Computed values

Within PET-OMAD-S (machine-learned potential), TaMoPt2Al4 in Pmmm, no. 47 is found to have a unit-cell volume (8 atoms) of 119.8 Å³ and a volume per atom of 14.98 Å³. Within SevenNet-l3i5 (machine-learned potential), CaCuAs in P63/mmc, no. 194 is found to have a unit-cell volume of 120.5 Å³, a number of atoms in the cell of 6 and a volume per atom of 20.09 Å³. Within optB88-vdW, LiCrGe2O6 pyroxene is found to have a unit-cell volume of 440.0 Å³ and a number of atoms in the cell of 40. BaSrMo2O6 in P4/mmm, no. 123 was studied in r2SCAN, where its unit-cell volume equals 130.0 Å³ and its number of formula units Z equals 1. Mg2NiIn8 in P4/mmm was studied in r2SCAN, where its unit-cell volume (Z = 1) equals 250.6 Å³ and its volume per atom equals 22.78 Å³. SnHgS2 in P-6m2, no. 187 was studied in rev-vdW-DF2, where its unit-cell volume (Z = 2) equals 240.0 Å³. Within r2SCAN, Lu6O7S2 in R-3, no. 148 is found to have a unit-cell volume (hexagonal axes, 45 atoms) of 654.8 Å³. Within r²SCAN+rVV10, CsCuPoTe2Se in P212121, no. 19 is found to have a unit-cell volume (24 atoms) of 806.6 Å³. Within r2SCAN, Hf3Cu10Al3 in Pm-3m, no. 221 is found to have a unit-cell volume (Z = 1) of 223.4 Å³. Within r²SCAN+U+rVV10, CsCrH2F6 in C2/c, no. 15 is found to have a unit-cell volume of 548.4 Å³ and a number of formula units Z of 4. fcc Ar in Fm-3m was studied in LDA, where its unit-cell volume (4 atoms) equals 119.2 Å³. Within r2SCAN, SrIrAlSi2 in I-4m2, no. 119 is found to have a unit-cell volume (10 atoms) of 179.9 Å³. LaH3 (lanthanum trihydride) in Fm-3m, no. 225 was studied in revPBE, where its unit-cell volume equals 176.0 Å³ and its number of atoms in the cell equals 16. GaI3O9 in P63, no. 173 was studied in PBE, where its unit-cell volume equals 402.2 Å³, its number of formula units Z equals 2 and its volume per atom equals 15.47 Å³. Within r2SCAN, Co2PtFe8 in C2/m, no. 12 is found to have a unit-cell volume of 265.2 Å³ and a number of atoms in the cell of 22. Within PBE+D3(BJ), AlB3N3P in P3m1, no. 156 is found to have a unit-cell volume of 104.6 Å³, a number of atoms in the cell of 8 and a volume per atom of 13.08 Å³.